DFT results

When C15 ZrCo2 is calculated with DFT (r2SCAN), the Curie temperature is 479 K, the mean-field estimate of the ordering temperature is 818 K, the paramagnetic Curie–Weiss temperature is 818 K and the bandwidth of spin-wave excitations is 608 meV. When CuPtWO6 in Pc is calculated with r2SCAN+U, the enthalpy of formation is -1.3 eV per atom. We ran r2SCAN+rVV10 on TlFeTe2 in I-4m2 and found that its net magnetic moment μ is 0.0 Bohr magnetons per atom. We ran HSE06 + SOC on a GaAs1−xPx (x = 0.0625)/InxAl1−xP (x = 0.25) heterostructure, strained to GaAs (001) and found that its conduction-band offset (In0.25Al0.75P minus GaAs0.9375P0.0625) is -0.109 eV, its valence-band offset (GaAs0.9375P0.0625 minus In0.25Al0.75P) is 0.804 eV, its calculated E_g(GaAs0.9375P0.0625) is 1.354 eV and its calculated E_g(In0.25Al0.75P) is 2.049 eV. When C20H12As4S4 in C2/c is calculated with HSE06+D3(BJ) (remark: doubtful), the electron band mass is 2.02 m0. We ran DFT (r2SCAN) on SrAu2F8 in I422 and found that its Raman shift Δν̃ of the most intense peak is 579 cm^-1, its area percentage of the strongest Raman peak is 41, its Raman scattering efficiency S of the strongest mode is 150 ×10⁻⁹ per cm per sr, its Raman scattering efficiency integrated over the whole spectrum is 360 ×10⁻⁹ per cm per sr and its average electronic contribution to the dielectric constant is 2.41. When Se on the Si site (Se_Si) in GeSiSe3 in C2/m (in the growth limit that most favours this defect) is calculated with r2SCAN+rVV10 with HSE06 band edges (remark: further charges may be stable), the defect formation energy at mid-gap is 2.13 eV. We ran DFT (PBEsol) on ScWN3 in Pm and found that its calculated direct gap E_g,dir is 0.501 eV. When TlIrTeO6 in Imma is calculated with DFT (r2SCAN), the atomic volume is 14 Å³ per atom. We ran DFT (r2SCAN) on 1:2 ordered perovskite Ba3MgTa2O9 and found that its Raman shift Δν̃ of the most intense peak is 790 cm^-1, its area percentage of the strongest Raman peak is 46, its Raman scattering efficiency S of the strongest mode is 200 ×10⁻⁹ per cm per sr, its Raman scattering efficiency integrated over the whole spectrum is 450 ×10⁻⁹ per cm per sr and its average electronic contribution to the dielectric constant is 4.25. When ScCu3In2O6 in P-3m1 is calculated with DFT (PBEsol) (remark: without LO-TO splitting), the maximum zone-center phonon frequency (no LO-TO splitting) is 728 cm^-1. We ran DFT (r2SCAN) on ScMg2Au2Zn2 in R-3m and found that its EFG V_zz (Sc) is 0.84 ×10²¹ V/m², its asymmetry parameter of the electric field gradient at Sc is 0.00, its magnitude of the Sc quadrupole coupling constant is 4.49 MHz, its highest ν_NQR(Sc) is 0.961 MHz, its EFG V_zz (Mg) is -0.46 ×10²¹ V/m² and its asymmetry parameter of the electric field gradient at Mg is 0.00. When Y2Co3Si in P6_3/mmc is calculated with DFT (r2SCAN), the σ_abs/V for a small spherical nanoparticle in water at λ = 400–700 nm is 14 μm²/μm³ and the σ_abs/V for a small spherical nanoparticle in water at λ = 700–1350 nm is 3.8 μm²/μm³. When the La3CoGe3(001) surface in C2/m (without spin polarization) is calculated with DFT (PBEsol), the surface energy γ is 0.9 J/m2. We ran DFT (PBEsol) on CuCdGaS3 in Cm and found that its enthalpy of formation is -0.6 eV per atom. When ordered Ba0.25Ca0.75S in Cmmm is calculated with hybrid DFT (HSE06), the atomic volume is 26 Å³ per atom. We ran DFT (r2SCAN) on the NaAlTe2(101) surface in C2 and found that its surface energy γ is 0.1 J/m2. When Na2Co(CO3)2 in R-3 is calculated with r2SCAN+rVV10, the enthalpy of formation is -1.7 eV per atom. When SrPd2Sn2 in P21/m is calculated with DFT (r2SCAN), the plasma frequency ω_p is 4.87 eV, the rms electron group velocity at E_F is 6.77 ×10⁵ m/s, the interconnect figure of merit ρλ is 14.4 ×10⁻¹⁶ Ω m², the minimum plasma frequency is 3.45 eV, the ω_p,max is 5.49 eV and the ρλ product along the best axis is 11.1 ×10⁻¹⁶ Ω m². When AgMnO3 in P-1 is calculated with r2SCAN+U, the elastic tensor component C11 is 255 GPa, the elastic tensor component C12 is 117 GPa, the elastic tensor component C13 is 112 GPa, the elastic tensor component C22 is 244 GPa, the elastic tensor component C23 is 96.8 GPa and the elastic tensor component C33 is 223 GPa. When MoC in Immm is calculated with DFT (r2SCAN), the net magnetic moment μ is 0.0 Bohr magnetons per atom. We ran r2SCAN+rVV10 on C7H2ClF3O2 in P2_1/c and found that its electron band mass is 2.30 m0. We ran r2SCAN+rVV10 shifted to the HSE06 gap on HgN2Br2 in C2/m and found that its static refractive index n(0) is 1.85, its clamped-ion dielectric permittivity ε(∞) is 3.42, its 589 nm refractive index is 1.90, its long-wavelength birefringence is 0.259, its 589 nm birefringence is 0.288 and its ν_d is 24. When ScVAl in Imma is calculated with DFT (r2SCAN), the per-atom electron population of the occupied Sc(3d) states is 1.8, the DOS-weighted average of E − E_F over occupied Sc 3d states is -1.36 eV, the per-atom electron population of the occupied V(3d) states is 4.0, the DOS-weighted average of E − E_F over occupied V 3d states is -1.19 eV, the per-atom electron population of the occupied Al(3p) states is 2.7 and the DOS-weighted average of E − E_F over occupied Al 3p states is -2.45 eV. We ran hybrid DFT (HSE06) on RbKH2S2O6 in P-1 (2 + 2 superlattice) and found that its enthalpy of formation is -1.5 eV per atom. When LiPAsN in I2_12_12_1 is calculated with PET-OMat-S (machine-learned potential), the atomic volume is 14 Å³ per atom. When Sc2SSe2 in Immm is calculated with PET-OMat-S (machine-learned potential), the bulk modulus K is 54 GPa. When Mg8In3 in C2/m is calculated with DFT (r2SCAN), the DOS at E_F is 0.37 per eV per atom. When CsZr2(AsO4)3 in R-3c is calculated with DFT (r2SCAN), the valence-band hole effective mass within the ab plane is 12 m0 and the effective mass of holes in the c direction is 9.5 m0. We ran DFT (r2SCAN) on D019 Ni3In (uniaxial strain ε = -1.6% along [1-100]) and found that its softest optical mode frequency at q = 0 (negative if unstable) is 84.55 cm^-1. We ran DFT (r2SCAN) on Y2MgPdO6 in P2_1/c and found that its elastic tensor component C44 is 100 GPa, its elastic tensor component C55 is 70.5 GPa, its elastic tensor component C66 is 100 GPa, its elastic tensor component C15 is -4.8 GPa, its elastic tensor component C25 is -4.2 GPa and its elastic tensor component C35 is 9.6 GPa. When ZnPdPt2O6 in Cmmm is calculated with hybrid DFT (HSE06), the calculated energy band gap is 2.2 eV.